DFT results

compound & symmetry & case & theory & remark & result \\
\hline
antiperovskite Mg3AsN & Pm-3m & holes & r2SCAN + SOC & - & maximum PF/τ at 300 K with a Seebeck coefficient of at least 100 μV/K in magnitude 4.9 ×10¹⁰ W/(m K² s); maximum PF/τ at 600 K with a Seebeck coefficient of at least 100 μV/K in magnitude 20 ×10¹⁰ W/(m K² s) \\
Pt4SeS3 & P-4m2 & electrons & r2SCAN + SOC & The undoped crystal's own electrons and holes change the coefficient by 10 μV/K or more up to 10¹⁸ per cm³ at 600 K and up to 10¹⁹ at 900 K, and the second set's often at heavier doping and lower temperature too. Those values hang on the gap, and on giving electrons and holes the same relaxation time. r2SCAN usually makes a gap too narrow. HSE06 gives these bands a gap of 1.44 eV & maximum PF/τ at 300 K with a Seebeck coefficient of at least 100 μV/K in magnitude 4.7 ×10¹⁰ W/(m K² s); maximum PF/τ at 600 K with a Seebeck coefficient of at least 100 μV/K in magnitude 28 ×10¹⁰ W/(m K² s) \\
chalcopyrite In0.5Ga0.5Sb & - & mobile holes (h⁺) & HSE06 + SOC & - & maximum PF/τ at 900 K with a Seebeck coefficient of at least 100 μV/K in magnitude 25 ×10¹⁰ W/(m K² s) \\
Hf2ZrSe6 & C2/m & holes & r2SCAN + SOC & The undoped crystal's own electrons and holes change the coefficient by 10 μV/K or more up to 10¹⁸ per cm³ at 600 K and up to 10¹⁹ at 900 K, and the second set's often at heavier doping and lower temperature too. Those values hang on the gap, and on giving electrons and holes the same relaxation time. r2SCAN usually makes a gap too narrow. HSE06 gives these bands a gap of 0.77 eV & maximum PF/τ at 300 K with a Seebeck coefficient of at least 100 μV/K in magnitude 6.0 ×10¹⁰ W/(m K² s) \\
SeS & C2 & holes & r2SCAN + SOC & - & highest power factor normalised by the relaxation time at 300 K 8.3 ×10¹⁰ W/(m K² s); highest power factor normalised by the relaxation time at 600 K 23 ×10¹⁰ W/(m K² s); highest power factor normalised by the relaxation time at 900 K 39 ×10¹⁰ W/(m K² s) \\
Sn2SrO3 & Pcca, no. 54 & mobile holes (h⁺) & r2SCAN + SOC & - & highest power factor normalised by the relaxation time at 300 K 8.6 ×10¹⁰ W/(m K² s); highest power factor normalised by the relaxation time at 600 K 12 ×10¹⁰ W/(m K² s); highest power factor normalised by the relaxation time at 900 K 15 ×10¹⁰ W/(m K² s) \\
Na2CuP & Cmcm & holes & r2SCAN + SOC & The undoped crystal's own electrons and holes change the coefficient by 10 μV/K or more up to 10¹⁹ per cm³ at 900 K, and the second set's often at heavier doping and lower temperature too. Those values hang on the gap, and on giving electrons and holes the same relaxation time. r2SCAN usually makes a gap too narrow. HSE06 gives these bands a gap of 1.31 eV & highest power factor normalised by the relaxation time at 300 K 20 ×10¹⁰ W/(m K² s); highest power factor normalised by the relaxation time at 600 K 41 ×10¹⁰ W/(m K² s); highest power factor normalised by the relaxation time at 900 K 57 ×10¹⁰ W/(m K² s) \\
SnPF7 & P1, no. 1 & electrons in the conduction band & r2SCAN + SOC & - & highest power factor normalised by the relaxation time at 300 K 6.5 ×10¹⁰ W/(m K² s); highest power factor normalised by the relaxation time at 600 K 15 ×10¹⁰ W/(m K² s); highest power factor normalised by the relaxation time at 900 K 19 ×10¹⁰ W/(m K² s) \\